First-principles data

| crystal | symmetry | method | remark | result |
|---|---|---|---|---|
| orthorhombic Al$_2$IrLu | Cmcm, No. 63 | r²SCAN | - | unit-cell volume (Z = 4) 291.5 Å³ |
| Ti3GeO8 | Immm | HSE06 | - | unit-cell volume 241.2 Å³; number of atoms in the cell 24 |
| rhombohedral InB$_2$Al$_4$N$_7$ | R3m, No. 160 | PBEsol | - | unit-cell volume (hexagonal axes) 412.1 Å³; number of atoms in the cell 42 |
| Sr2HfO4 | Pbam | r²SCAN | - | unit-cell volume (Z = 2) 207.8 Å³; volume per atom 14.84 Å³ |
| trigonal InCuXeBr$_4$ | P3, No. 143 | r2SCAN+rVV10 | - | unit-cell volume 1368 Å³; number of atoms in the cell 42 |
| cubic In$_4$AsN$_3$ | P$\bar{4}$3m, No. 215 | LDA | - | unit-cell volume 143.2 Å³; number of formula units Z 1 |
| B33 NiZr | - | r²SCAN | - | unit-cell volume 132.3 Å³; number of formula units Z 4 |
| hexagonal Re$_5$Cr$_6$C$_7$ | P$\bar{6}$m2, No. 187 | r²SCAN | - | unit-cell volume (Z = 1) 177.8 Å³; volume per atom 9.880 Å³ |
| triclinic MgSn$_3$O$_4$ | P$\bar{1}$, No. 2 | LDA+U | - | unit-cell volume (Z = 2) 261.7 Å³ |
| monoclinic Cu$_3$NiY$_3$ | C2/m, No. 12 | r²SCAN | - | unit-cell volume 553.3 Å³; number of atoms in the cell 28 |
| monoclinic FeLiPO$_5$ | C2/m, No. 12 | r2SCAN+U | - | unit-cell volume (Z = 4) 587.5 Å³; volume per atom 18.36 Å³ |
| lautite (CuAsS) | - | PBEsol | - | unit-cell volume 227.2 Å³; number of atoms in the cell 12; volume per atom 18.93 Å³ |
| SiGeS2Se2 | P1 | mBEEF | - | unit-cell volume 158.5 Å³; number of atoms in the cell 6; volume per atom 26.41 Å³ |
| tetragonal FeMo$_2$Ta$_3$ | P4/mmm, No. 123 | PET-OMat-S (machine-learned potential) | - | unit-cell volume (6 atoms) 96.49 Å³ |
| tetragonal LaOS | I4/mmm, No. 139 | r²SCAN | - | unit-cell volume (12 atoms) 247.4 Å³ |
| monoclinic CrNaSe$_2$ | C2/m, No. 12 | PBE | not the ground state | unit-cell volume 168.2 Å³; number of formula units Z 2 |
| Mg3S2Te | P-3m1 | PBEsol | - | unit-cell volume 240.2 Å³; number of atoms in the cell 12 |
| triclinic LiSe$_3$S$_5$ | P1, No. 1 | r2SCAN+D3(BJ) | doubtful: this method may have relaxed the cell to another structure than the given one | unit-cell volume (Z = 1) 205.4 Å³; volume per atom 22.83 Å³ |
| tetragonal Zr$_2$Ge | I4/mcm, No. 140 | LDA | - | unit-cell volume 227.2 Å³; number of formula units Z 4 |
| In5AsSb4 | Cm | PBEsol | - | unit-cell volume 665.2 Å³; number of formula units Z 2 |
| orthorhombic cesium tetrabromomercurate(II) | Pnma, No. 62 | r2SCAN+rVV10 | - | unit-cell volume 1098 Å³; number of atoms in the cell 28 |
| orthorhombic Ag$_4$PdRh | Pmmm, No. 47 | r²SCAN | - | unit-cell volume (6 atoms) 97.35 Å³ |
| tetragonal AlVCu | I4mm, No. 107 | MACE-MPA-0 (machine-learned potential) | - | unit-cell volume (6 atoms) 77.91 Å³; volume per atom 12.99 Å³ |
| hexagonal diamond elemental silicon | - | MEAM (force field) | - | unit-cell volume 80.43 Å³; number of atoms in the cell 4 |